DFT results

1. orthorhombic intermetallic Ti<sub>4</sub>CuGa (space group Cmmm): r2SCAN meta-GGA 450 nm reflectance 51 %, 550 nm reflectance 56 %, 633 nm reflectance 58 %, 650 nm reflectance 59 %
2. monoclinic intermetallic Ag<sub>3</sub>Au<sub>2</sub>Bi<sub>2</sub> (space group C2/m): r2SCAN meta-GGA 450 nm reflectance 62 %, 550 nm reflectance 65 %, 633 nm reflectance 67 %, 650 nm reflectance 68 %
3. NbPd9Al2 (space group P4/mmm): r2SCAN meta-GGA 450 nm reflectance 60 %, 550 nm reflectance 65 %, 633 nm reflectance 65 %, 650 nm reflectance 64 %
4. orthorhombic intermetallic Ca<sub>4</sub>CuGa<sub>3</sub> (space group Pmm2): r2SCAN meta-GGA 450 nm reflectance 51 %, 550 nm reflectance 55 %, 633 nm reflectance 62 %, 650 nm reflectance 63 %
5. LaRh2GaSi (space group I4mm): r2SCAN meta-GGA 450 nm reflectance 50 %, 550 nm reflectance 43 %, 633 nm reflectance 49 %, 650 nm reflectance 49 %
6. LaScPd2Si2 (space group P-3m1): r2SCAN meta-GGA 450 nm reflectance 44 %, 550 nm reflectance 42 %, 633 nm reflectance 42 %, 650 nm reflectance 44 %
7. cubic intermetallic Sc<sub>3</sub>Ir<sub>4</sub>Al<sub>8</sub> (space group Fm-3m): r2SCAN meta-GGA 450 nm reflectance 42 %, 550 nm reflectance 41 %, 633 nm reflectance 41 %, 650 nm reflectance 40 %
8. tetragonal intermetallic Cu<sub>2</sub>AuZn (space group P4/mmm): r2SCAN meta-GGA 450 nm reflectance 50 %, 550 nm reflectance 62 %, 633 nm reflectance 81 %, 650 nm reflectance 84 %
9. Y3Au4Al4 (space group Immm): r2SCAN meta-GGA 450 nm reflectance 34 %, 550 nm reflectance 45 %, 633 nm reflectance 60 %, 650 nm reflectance 61 %
10. tetragonal intermetallic LaAu<sub>6</sub>Al (space group P4/mmm): r2SCAN meta-GGA 450 nm reflectance 54 %, 550 nm reflectance 60 %, 633 nm reflectance 66 %, 650 nm reflectance 67 %
11. Y8GeSb4Se3 (space group R-3m): r²SCAN+rVV10 450 nm reflectance 34 %, 550 nm reflectance 34 %, 633 nm reflectance 34 %, 650 nm reflectance 34 %
12. tetragonal intermetallic Zr<sub>5</sub>Rh (space group P4/mmm): r2SCAN meta-GGA 450 nm reflectance 53 %, 550 nm reflectance 60 %, 633 nm reflectance 59 %, 650 nm reflectance 59 %
13. Ti2Co (space group Cmcm): r2SCAN meta-GGA 450 nm reflectance 54 %, 550 nm reflectance 53 %, 633 nm reflectance 53 %, 650 nm reflectance 53 %
14. tetragonal intermetallic Y<sub>3</sub>Pt<sub>2</sub>Zn (space group P4/mmm): r2SCAN meta-GGA 450 nm reflectance 34 %, 550 nm reflectance 50 %, 633 nm reflectance 55 %, 650 nm reflectance 56 %
15. Cu5Au (space group Amm2): r2SCAN meta-GGA 450 nm reflectance 60 %, 550 nm reflectance 67 %, 633 nm reflectance 68 %, 650 nm reflectance 68 %
16. cubic intermetallic CrCoRuGa (space group F-43m): r2SCAN meta-GGA 450 nm reflectance 54 %, 550 nm reflectance 59 %, 633 nm reflectance 56 %, 650 nm reflectance 56 %
17. MgIrPt2 (space group Cmmm): r2SCAN meta-GGA 450 nm reflectance 64 %, 550 nm reflectance 70 %, 633 nm reflectance 69 %, 650 nm reflectance 69 %
18. tetragonal intermetallic NbMnPd<sub>6</sub> (space group P4/mmm): r2SCAN meta-GGA 450 nm reflectance 61 %, 550 nm reflectance 64 %, 633 nm reflectance 63 %, 650 nm reflectance 64 %
19. monoclinic Pt<sub>3</sub>As<sub>2</sub> (platinum arsenide) (space group C2/c): r2SCAN meta-GGA 450 nm reflectance 55 %, 550 nm reflectance 55 %, 633 nm reflectance 58 %, 650 nm reflectance 59 %
20. tetragonal La<sub>2</sub>Ir<sub>4</sub>CuGe<sub>3</sub> (lanthanum iridium copper germanide) (space group P-4m2): r2SCAN meta-GGA 450 nm reflectance 48 %, 550 nm reflectance 52 %, 633 nm reflectance 55 %, 650 nm reflectance 55 %
21. Ca2Pt2Cd (space group Immm): r2SCAN meta-GGA 450 nm reflectance 42 %, 550 nm reflectance 47 %, 633 nm reflectance 43 %, 650 nm reflectance 45 %
22. monoclinic Pt<sub>3</sub>Ge<sub>2</sub>Si<sub>2</sub> (space group C2/m): r2SCAN meta-GGA 450 nm reflectance 49 %, 550 nm reflectance 55 %, 633 nm reflectance 55 %, 650 nm reflectance 54 %
23. Ta3Ge2 (space group P4/mbm): r2SCAN meta-GGA 450 nm reflectance 47 %, 550 nm reflectance 54 %, 633 nm reflectance 57 %, 650 nm reflectance 57 %
24. orthorhombic intermetallic Mg<sub>2</sub>Au<sub>5</sub>Zn (space group Pbam): r2SCAN meta-GGA 450 nm reflectance 74 %, 550 nm reflectance 76 %, 633 nm reflectance 79 %, 650 nm reflectance 80 %
25. tetragonal Ba<sub>2</sub>IrSbN (space group P4/mmm): r²SCAN+rVV10 450 nm reflectance 40 %, 550 nm reflectance 45 %, 633 nm reflectance 48 %, 650 nm reflectance 48 %
26. tetragonal Ca<sub>2</sub>YPt<sub>4</sub>Ge<sub>3</sub> (calcium yttrium platinum germanide) (space group P-4m2): r2SCAN meta-GGA 450 nm reflectance 40 %, 550 nm reflectance 47 %, 633 nm reflectance 43 %, 650 nm reflectance 45 %
27. orthorhombic Ca<sub>3</sub>Ni<sub>4</sub>P<sub>4</sub> (calcium nickel phosphide) (space group Immm): r2SCAN meta-GGA 450 nm reflectance 37 %, 550 nm reflectance 44 %, 633 nm reflectance 45 %, 650 nm reflectance 45 %
28. rhombohedral intermetallic MgCu<sub>9</sub>In<sub>2</sub> (space group R-3m): r2SCAN meta-GGA 450 nm reflectance 66 %, 550 nm reflectance 67 %, 633 nm reflectance 70 %, 650 nm reflectance 70 %
29. monoclinic Sc<sub>2</sub>PdGe<sub>3</sub> (scandium palladium germanide) (space group Cm): r2SCAN meta-GGA 450 nm reflectance 52 %, 550 nm reflectance 56 %, 633 nm reflectance 55 %, 650 nm reflectance 55 %
30. tetragonal intermetallic Ca<sub>3</sub>ScMg<sub>4</sub> (space group P4/mmm): r2SCAN meta-GGA 450 nm reflectance 53 %, 550 nm reflectance 54 %, 633 nm reflectance 57 %, 650 nm reflectance 58 %
31. tetragonal V<sub>2</sub>WSi<sub>2</sub> (vanadium tungsten silicide) (space group P4/mbm): r2SCAN meta-GGA 450 nm reflectance 46 %, 550 nm reflectance 49 %, 633 nm reflectance 53 %, 650 nm reflectance 53 %
32. trigonal intermetallic Ir<sub>2</sub>Pt (space group P-3m1): r2SCAN meta-GGA 450 nm reflectance 73 %, 550 nm reflectance 74 %, 633 nm reflectance 78 %, 650 nm reflectance 79 %